At the DFT (r2SCAN) level, orthorhombic Ca3Zn3Ga8 (space group Immm) shows a plasma energy ħω_p of 4.24 eV, a root-mean-square Fermi velocity of 7.10 ×10⁵ m/s, a ρ·λ of 20.8 ×10⁻¹⁶ Ω m², an ωp,min of 3.41 eV, a maximum plasma frequency of 4.78 eV and a best-axis ρλ of 18.1 ×10⁻¹⁶ Ω m².

At the DFT (r2SCAN) level, hexagonal Sc3Mg3PdAu2 (space group P-62m) shows a plasma energy ħω_p of 3.86 eV, a root-mean-square Fermi velocity of 3.59 ×10⁵ m/s, a ρ·λ of 13.0 ×10⁻¹⁶ Ω m², an ωp,min of 3.28 eV, a maximum plasma frequency of 4.82 eV and a best-axis ρλ of 7.91 ×10⁻¹⁶ Ω m².

At the DFT (r2SCAN) level, CaAuGa3 (space group Cmcm) shows a plasma energy ħω_p of 5.66 eV, a root-mean-square Fermi velocity of 8.95 ×10⁵ m/s, a ρ·λ of 14.3 ×10⁻¹⁶ Ω m², an ωp,min of 5.39 eV, a maximum plasma frequency of 5.88 eV and a best-axis ρλ of 13.2 ×10⁻¹⁶ Ω m².

According to r2SCAN+rVV10, monoclinic NiCoMnS3 (space group P21/m) has a plasma energy ħω_p of 1.56 eV, a root-mean-square Fermi velocity of 2.43 ×10⁵ m/s, a ρ·λ of 51.9 ×10⁻¹⁶ Ω m², an ωp,min of 0.27 eV, a maximum plasma frequency of 1.99 eV and a best-axis ρλ of 32.4 ×10⁻¹⁶ Ω m².